DFT results

r²SCAN+DMFT at 600 K predicts that the vanadium chromium gallium nitride V<sub>2</sub>Cr<sub>4</sub>Ga<sub>3</sub>N<sub>3</sub> (Cmcm) (double counting: following, bands: r2scan, kelvin: 600) has a magnetic-ion character at the poorer band edge in DMFT, set to 0 if gapless or if a wide band determines the gap of 0.00 %.
PBEsol+DMFT at 600 K with a fixed double counting gives the scandium vanadium palladium antimonide ScV<sub>2</sub>Pd<sub>4</sub>Sb<sub>4</sub> (I-42m) (double counting: fixed, bands: pbesol, kelvin: 600) a magnetic-ion character at the poorer band edge in DMFT, set to 0 if gapless or if a wide band determines the gap of 0.00 %.
PBEsol+DMFT at 600 K with a fixed double counting predicts that Mn2Al3 (P4132) has a magnetic-ion character at the poorer band edge in DMFT, set to 0 if gapless or if a wide band determines the gap of 0.00 % and a mean persistent Mn moment (DMFT) of 1.00 μB.
PBEsol+DMFT at 600 K with a fixed double counting predicts that CoRuSi2 (P21) (double counting: fixed, bands: pbesol, kelvin: 600) has a magnetic-ion character at the poorer band edge in DMFT, set to 0 if gapless or if a wide band determines the gap of 0.00 %.
PBEsol+DMFT at 600 K with a fixed double counting predicts that ordered Mn<sub>5</sub>Ge<sub>1.5</sub>Si<sub>1.5</sub> (P-62m) has a magnetic-ion character at the poorer band edge in DMFT, set to 0 if gapless or if a wide band determines the gap of 0.00 %.
r²SCAN+DMFT at 600 K with a fixed double counting gives TiVPt<sub>2</sub> intermetallic (I4/mmm) (double counting: fixed, bands: r2scan, kelvin: 600) a magnetic-ion character at the poorer band edge in DMFT, set to 0 if gapless or if a wide band determines the gap of 0.00 %.
PBEsol+DMFT at 600 K with a fixed double counting gives V2Fe4Si5 (Ibam) (double counting: fixed, kelvin: 600) a magnetic-ion character at the poorer band edge in DMFT, set to 0 if gapless or if a wide band determines the gap of 0.00 %.
PBEsol+DMFT at 600 K with a fixed double counting gives Mn<sub>2</sub>Co<sub>3</sub>Al intermetallic (P-3m1) (double counting: fixed, bands: pbesol, kelvin: 600) a magnetic-ion character at the poorer band edge in DMFT, set to 0 if gapless or if a wide band determines the gap of 0.00 %.